Computed values

TlHgMnCl5 (C2/c, #15) | DFT-HSE06 | magnitude of the largest Mn magnetic moment within atomic spheres: 4.33 μB
SrCuZrS3 (Cmcm, #63) | DFT-HSE06 | magnitude of the largest Zr magnetic moment within atomic spheres: 0.50 μB
Na2ScOsO6 (C2/m, #12) | DFT-HSE06 | magnitude of the largest Os magnetic moment within atomic spheres: 0.41 μB
Ba2Y2CuPtO8 (Pnma, #62) | DFT-HSE06 | magnitude of the largest Cu magnetic moment within atomic spheres: 0.73 μB
Li6Rh2O7 (P-1, #2) | DFT-HSE06 | magnitude of the largest Rh magnetic moment within atomic spheres: 0.55 μB | magnitude of the largest O magnetic moment within atomic spheres: 0.34 μB
AgFeBr4 (P-42c, #112) | DFT-HSE06 | magnitude of the largest Fe magnetic moment within atomic spheres: 3.93 μB | magnitude of the largest Br magnetic moment within atomic spheres: 0.13 μB
Mn2O3F (Cmcm) | DFT-HSE06 | magnitude of the largest Mn magnetic moment within atomic spheres: 3.35 μB
K2CrCl4 (P4/mmm) | DFT-HSE06 | magnitude of the largest Cr magnetic moment within atomic spheres: 3.37 μB
tavorite-type V(PO4)F | DFT-HSE06 | magnitude of the largest V magnetic moment within atomic spheres: 0.80 μB
NiPdNpO6 (P-31c, #163) | DFT-HSE06 | magnitude of the largest Ni magnetic moment within atomic spheres: 1.72 μB | magnitude of the largest Np magnetic moment within atomic spheres: 1.09 μB
LiPt(SO4)2 (C2/m, #12) | DFT-HSE06 | magnitude of the largest Pt magnetic moment within atomic spheres: 0.57 μB
K3Ce2YO6 (C2/m, #12) | DFT-HSE06 | magnitude of the largest Ce magnetic moment within atomic spheres: 0.93 μB
CuZnP2O7 (P2_1/c, #14) | DFT-HSE06 | magnitude of the largest Cu magnetic moment within atomic spheres: 0.79 μB
Ca4Mn3AlO10 (Pm, #6) | DFT-HSE06 | magnitude of the largest Mn magnetic moment within atomic spheres: 3.28 μB
Li3Tl3MnCl8 (R-3m, #166) | DFT-HSE06 | magnitude of the largest Mn magnetic moment within atomic spheres: 4.51 μB
La6NiCl11 (C2/m) | DFT-HSE06 | magnitude of the largest Ni magnetic moment within atomic spheres: 0.20 μB
RhRuO4 (P2_1/c, #14) | DFT-HSE06 | magnitude of the largest Ru magnetic moment within atomic spheres: 0.98 μB | magnitude of the largest Rh magnetic moment within atomic spheres: 0.41 μB
CrBrCl2 (C2/m) | DFT-HSE06 | magnitude of the largest Cr magnetic moment within atomic spheres: 2.79 μB
Sr2CoMoO6 (P-1, #2) | DFT-HSE06 | magnitude of the largest Co magnetic moment within atomic spheres: 2.63 μB
DyCu(TeO3)2Cl (P2_1/c, #14) | DFT-HSE06 (remark: 4f moments left out) | magnitude of the largest Cu magnetic moment within atomic spheres: 0.75 μB
Ce2O3 (Ia-3, #206) | DFT-HSE06 | magnitude of the largest Ce magnetic moment within atomic spheres: 0.94 μB
Ni9Sn2Ge (P4/mmm, #123) | DFT-HSE06 | magnitude of the largest Ni magnetic moment within atomic spheres: 0.79 μB
Li4V2(HPO4)3(PO4) (P1, #1) | DFT-HSE06 | magnitude of the largest V magnetic moment within atomic spheres: 2.24 μB
Rb3KZn2F9 (P-3m1, #164) | DFT-HSE06 | magnitude of the largest Zn magnetic moment within atomic spheres: 0.14 μB | magnitude of the largest F magnetic moment within atomic spheres: 0.10 μB